Computed values

[revPBE+D3] C15 ZrCo2 in Fd-3m, cubic: volume of the conventional unit cell = 313.9 Å³, number of atoms in the cell = 24